First-principles data

r²SCAN+U+rVV10 run on Cs2AgNiCl6 [I4/mmm] finished: saturation magnetization = 0.046 T, spin polarization of the density of states at the Fermi level = 100 %
r²SCAN+rVV10 run on trigonal AgScSe2(0001) with a hexagonal Ru7B3(0001) overlayer, coincidence cell 3 finished: d_min (film–substrate) = 2.39 Å, interface dipole potential step ΔV = 1.26 eV